{"compound": "Bi2Te3", "space_group": "R-3m", "method": "PBE+D3", "magnetic moment [μB per formula unit]": 0.00}
{"compound": "Cu4KS3", "space_group": "Cmcm", "method": "PBE", "magnetic moment [μB per formula unit]": 0.00}
{"compound": "Nd2O5C", "space_group": "Cmcm", "method": "r2SCAN+rVV10", "remark": "4f moments left out", "magnetic moment [μB per formula unit]": 0.00}
{"compound": "HgSc3N", "space_group": "Pm-3m", "method": "r2SCAN", "magnetic moment [μB per formula unit]": 0.00}